Computed values

formula & symmetry & theory & result \\
\hline
MgHfN$_{2}$ & I4$_{1}$/amd & r²SCAN+rVV10 & volume of the conventional unit cell 177.3 Å³; number of formula units Z 4 \\
NbV$_{2}$ & Fd-3m & HSE06 & unit cell volume (Z = 8) 355.9 Å³ \\